Simulation summary

Formula	Space group	Theory	Volume [Å³ per atom]
BGGSe (BaGa2GeSe6)	P1, No. 1	DFT-HSE06	27.6